DFT results

Task: estimate the PET-MAD-S 1.6 (machine-learned potential) result for CdHgSe2 (Cm).
Answer: cell volume V (16 atoms) 469.1 Å³ and volume per atom 29.32 Å³

Q: What does DFT (PBE) give for Na2Ir3B5 (C2)?
A: The unit cell volume (20 atoms) is 281.0 Å³.

Task: estimate the r2SCAN+D4 result for Sb4As2Te3 (R-3m).
Answer: volume of the conventional unit cell (hexagonal axes, 27 atoms) 817.8 Å³

Q: What does DFT (PBEsol) give for K2NaRhF6 (Fm-3m, no. 225)?
A: The cell volume V (40 atoms) is 581.3 Å³ and the volume per atom is 14.53 Å³.